First-principles data

[HSE06 hybrid DFT] Ru₃WSi₂ (P4/mmm, #123): density of states within about 0.4 eV of the Fermi energy = 0.282 states/eV per atom
[DFT (PBEsol)] TiSi2 (P3212), Cr substituting for Si, 1 in 18: density of states within about 0.4 eV of the Fermi energy = 0.513 states/eV per atom
[HISS] Zn₂Ir₂B (P4/mbm, #127), neutral vacancy on the Ir sublattice, 40 atoms/cell: density of states within about 0.4 eV of the Fermi energy = 0.233 states/eV per atom
[r2SCAN meta-GGA] ZnCuSrAs₂ (C2, #5): density of states within about 0.4 eV of the Fermi energy = 0.348 states/eV per atom, energy relative to the I4̄m2 ordering = -0.303 meV per atom